Simulation summary

According to r2SCAN + spin-orbit coupling, NaPt3O4 (space group Pm-3n) (remark: The undoped crystal's own electrons and holes change the coefficient by 10 μV/K or more up to 10²¹ per cm³ at 300 K, up to 10²¹ at 600 K and up to 10²¹ at 900 K, and the second set's often at heavier doping and lower temperature too. Those values hang on the overlap, and on giving electrons and holes the same relaxation time. r2SCAN can close a real gap) has an intrinsic Seebeck coefficient at 300 K of 4 μV K⁻¹, an intrinsic Seebeck coefficient at 600 K of 8 μV K⁻¹ and an intrinsic Seebeck coefficient at 900 K of 11 μV K⁻¹.